DFT results

We ran HSE06 on Rb₄Cu₃AuO₈ (Cm, No. 8) and found that its average distance from Cu to its 4 nearest neighbors is 1.821 Å and its average distance from Au to its 4 nearest neighbors is 1.991 Å.